a-Si<sub>0.5</sub>Na<sub>0.35</sub>K<sub>0.15</sub>O<sub>x</sub>
functional: r²SCAN+rVV10
remark: a learned potential made the glass; the cells have voids
vibrational contribution to the entropy at 300 K: 2.35 k_B per atom
zero-point vibrational energy (ZPVE): 83.2 meV per atom

Bi<sub>2</sub>O<sub>8</sub>PdPt [P2/m, monoclinic], +0.5% biaxial strain parallel to (100)
functional: PBEsol+DMFT
Sommerfeld coefficient γ: 12.70 mJ/(mol K²)

Br<sub>4</sub>FPu<sub>2</sub> [R-3m, rhombohedral]
functional: r²SCAN+rVV10
energy above hull (E<sub>hull</sub>): 25 meV per atom
E<sub>coh</sub>: 4.36 eV/atom
N(E<sub>F</sub>): 1.32 per eV per atom
band-structure Sommerfeld coefficient γ<sub>band</sub>: 21.84 mJ/(mol K²)
ρ: 6.97 g/cm^3
energy of formation including the spin-orbit interaction: -2.254 eV/atom

AlPdPt<sub>2</sub> [Fmmm, orthorhombic]
functional: PBEsol+DMFT
Sommerfeld coefficient γ: 5.108 mJ/(mol K²)

GaNi<sub>2</sub>Ru [P4/mmm, tetragonal]
functional: PBEsol+DMFT
Sommerfeld coefficient γ: 20.708 mJ/(mol K²)

Sb<sub>2</sub>SnTi<sub>6</sub>, (10-10) slab, around 12 Å in thickness, indices relative to the ordered structure's axes
functional: PBEsol+DMFT
Sommerfeld coefficient γ: 51.723 mJ/(mol K²)

amorphous Ag6Te87Se7
functional: r²SCAN+rVV10
remark: a learned potential made the glass
vibrational contribution to the entropy at 300 K: 6.22 k_B per atom
zero-point vibrational energy (ZPVE): 16.0 meV per atom

CuNi<sub>4</sub>W [C2/m, monoclinic]
functional: r2SCAN meta-GGA
energy above hull (E<sub>hull</sub>): 91 meV per atom
E<sub>coh</sub>: 5.04 eV/atom
N(E<sub>F</sub>): 0.84 per eV per atom
band-structure Sommerfeld coefficient γ<sub>band</sub>: 11.88 mJ/(mol K²)
ρ: 11.69 g/cm^3
energy of formation including the spin-orbit interaction: 0.043 eV/atom

Rh<sub>4</sub>SiZn<sub>2</sub>Zr [P4/mmm, tetragonal]
functional: r2SCAN meta-GGA
energy above hull (E<sub>hull</sub>): 0.0 meV per atom
E<sub>coh</sub>: 5.19 eV/atom
N(E<sub>F</sub>): 0.19 per eV per atom
band-structure Sommerfeld coefficient γ<sub>band</sub>: 3.68 mJ/(mol K²)
ρ: 9.79 g/cm^3

Mg<sub>4</sub>SeTe<sub>3</sub> [P-4m2, tetragonal]
functional: r²SCAN+rVV10
isochoric molar heat capacity at 50 K: 70.4 J/(mol K)
isochoric molar heat capacity at 100 K: 124.8 J/(mol K)
isochoric molar heat capacity at 200 K: 172.0 J/(mol K)
isochoric molar heat capacity at 298 K: 186.4 J/(mol K)
isochoric molar heat capacity at 600 K: 196.0 J/(mol K)
isochoric molar heat capacity at 1000 K: 198.4 J/(mol K)

Bi<sub>2</sub>Hf<sub>3</sub>P<sub>2</sub>Zr [P3m1, trigonal]
functional: r2SCAN meta-GGA
energy above hull (E<sub>hull</sub>): 0.0 meV per atom
E<sub>coh</sub>: 5.48 eV/atom
N(E<sub>F</sub>): 0.24 per eV per atom
band-structure Sommerfeld coefficient γ<sub>band</sub>: 4.48 mJ/(mol K²)
ρ: 10.71 g/cm^3
energy of formation including the spin-orbit interaction: -0.958 eV/atom

AgAlO<sub>2</sub> [I-42d, tetragonal]
functional: DFT (PBEsol)
frequency of the lowest Γ-point optical mode (negative values denote imaginary frequencies): 49.52 cm-1
orientation-averaged linear thermal expansion coefficient α<sub>L</sub>(300 K): 6.069 ppm/K
average Grüneisen parameter at 300 K: 0.922
Cp (300 K): 75.72 J/(mol K)
entropy at 298.15 K: 99.04 J/(mol K)

NbPd<sub>9</sub>Sc<sub>2</sub> [P4/mmm, tetragonal]
functional: r2SCAN meta-GGA
energy above hull (E<sub>hull</sub>): 0.0 meV per atom
E<sub>coh</sub>: 5.03 eV/atom
N(E<sub>F</sub>): 0.16 per eV per atom
band-structure Sommerfeld coefficient γ<sub>band</sub>: 4.4 mJ/(mol K²)
ρ: 10.17 g/cm^3

In<sub>3</sub>ScZr [P2<sub>1</sub>/c, monoclinic]
functional: r2SCAN meta-GGA
energy above hull (E<sub>hull</sub>): 57 meV per atom
E<sub>coh</sub>: 3.79 eV/atom
N(E<sub>F</sub>): 0.57 per eV per atom
band-structure Sommerfeld coefficient γ<sub>band</sub>: 6.70 mJ/(mol K²)
ρ: 7.05 g/cm^3

InY<sub>2</sub>Zn<sub>5</sub> [Cmcm, orthorhombic]
functional: r2SCAN meta-GGA
energy above hull (E<sub>hull</sub>): 23 meV per atom
E<sub>coh</sub>: 2.68 eV/atom
N(E<sub>F</sub>): 0.49 per eV per atom
band-structure Sommerfeld coefficient γ<sub>band</sub>: 9.20 mJ/(mol K²)
ρ: 6.59 g/cm^3

SeSn<sub>6</sub>Te<sub>5</sub> [C2/m, monoclinic]
functional: r²SCAN+rVV10
energy above hull (E<sub>hull</sub>): 15 meV per atom
E<sub>coh</sub>: 3.30 eV/atom
N(E<sub>F</sub>): 0.006 per eV per atom
band-structure Sommerfeld coefficient γ<sub>band</sub>: 0.17 mJ/(mol K²)
ρ: 6.41 g/cm^3
energy of formation including the spin-orbit interaction: -0.289 eV/atom

orthorhombic Re<sub>2</sub>U
functional: r2SCAN meta-GGA
energy above hull (E<sub>hull</sub>): 0.0 meV per atom
E<sub>coh</sub>: 6.88 eV/atom
N(E<sub>F</sub>): 1.19 per eV per atom
band-structure Sommerfeld coefficient γ<sub>band</sub>: 8.40 mJ/(mol K²)
ρ: 18.57 g/cm^3
energy of formation including the spin-orbit interaction: -0.077 eV/atom

Al<sub>2</sub>CTi<sub>6</sub> [Fm-3m, cubic]
functional: PBEsol+DMFT
Sommerfeld coefficient γ: 68.364 mJ/(mol K²)

B<sub>2</sub>GeNiO<sub>6</sub> [R-3, rhombohedral]
functional: r²SCAN+U
isochoric molar heat capacity at 50 K: 8 J/(mol K)
isochoric molar heat capacity at 100 K: 41 J/(mol K)
isochoric molar heat capacity at 200 K: 106 J/(mol K)
isochoric molar heat capacity at 298 K: 148 J/(mol K)
isochoric molar heat capacity at 600 K: 208 J/(mol K)
isochoric molar heat capacity at 1000 K: 232 J/(mol K)

V6Sn2C [P-62m]
functional: r2SCAN meta-GGA
energy above hull (E<sub>hull</sub>): 105 meV per atom
E<sub>coh</sub>: 4.88 eV/atom
N(E<sub>F</sub>): 0.44 per eV per atom
band-structure Sommerfeld coefficient γ<sub>band</sub>: 9.36 mJ/(mol K²)
ρ: 7.08 g/cm^3
energy of formation including the spin-orbit interaction: -0.200 eV/atom

Cd<sub>2</sub>MgSe<sub>3</sub> [Imm2, orthorhombic]
functional: r²SCAN+rVV10
isochoric molar heat capacity at 50 K: 58.2 J/(mol K)
isochoric molar heat capacity at 100 K: 102.6 J/(mol K)
isochoric molar heat capacity at 200 K: 133.8 J/(mol K)
isochoric molar heat capacity at 298 K: 141.6 J/(mol K)
isochoric molar heat capacity at 600 K: 147.6 J/(mol K)
isochoric molar heat capacity at 1000 K: 148.8 J/(mol K)

La5InAl4 [P4/mmm]
functional: r2SCAN meta-GGA
energy above hull (E<sub>hull</sub>): 73 meV per atom
E<sub>coh</sub>: 4.07 eV/atom
N(E<sub>F</sub>): 0.30 per eV per atom
band-structure Sommerfeld coefficient γ<sub>band</sub>: 7.1 mJ/(mol K²)
ρ: 5.37 g/cm^3

rutile MoO2 [P42/mnm]
functional: r²SCAN+U
isochoric molar heat capacity at 50 K: 4.2 J/(mol K)
isochoric molar heat capacity at 100 K: 17.7 J/(mol K)
isochoric molar heat capacity at 200 K: 43.2 J/(mol K)
isochoric molar heat capacity at 298 K: 56.7 J/(mol K)
isochoric molar heat capacity at 600 K: 69.6 J/(mol K)
isochoric molar heat capacity at 1000 K: 72.9 J/(mol K)
expt.: MoO2 (P21/c): heat capacity 55.98 J/(mol K) (298 K)

GaLa<sub>2</sub>Ni<sub>2</sub> [P4/mbm, tetragonal]
functional: r2SCAN meta-GGA
energy above hull (E<sub>hull</sub>): 64 meV per atom
E<sub>coh</sub>: 4.41 eV/atom
N(E<sub>F</sub>): 0.69 per eV per atom
band-structure Sommerfeld coefficient γ<sub>band</sub>: 8.15 mJ/(mol K²)
ρ: 7.30 g/cm^3